formula & space group & theory & result \\
\hline
Cu3MgCoO6 & C2 & DFT-r2SCAN & cell volume V (22 atoms) 222.0 Å³ \\
NiPtTa$_4$ & P4/mcc & PET-OMat-S (machine-learned potential) & cell volume V 200.7 Å³; number of formula units Z 2 \\
Mn$_5$Si$_3$O$_{12}$ & Ia$\bar{3}$d & DFT-PBEsol & cell volume V (160 atoms) 1629 Å³; volume per atom 10.18 Å³ \\
ZnPt$_2$Sc & P4/mmm & vdW-DF & cell volume V (4 atoms) 67.82 Å³ \\
Eu$_2$NaSe$_3$ & Immm & r2SCAN+rVV10 & cell volume V 323.8 Å³; number of atoms in the cell 12 \\
AuInSb & F$\bar{4}$3m & DFT (LDA) & cell volume V 294.3 Å³; number of formula units Z 4; volume per atom 24.52 Å³ \\
VTiGe & P$\bar{6}$2m & mBEEF & cell volume V (9 atoms) 137.0 Å³; volume per atom 15.22 Å³ \\
CoFe$_2$Mn & P3m1 & SevenNet-0 (machine-learned potential) & cell volume V 42.93 Å³; number of atoms in the cell 4; volume per atom 10.73 Å³ \\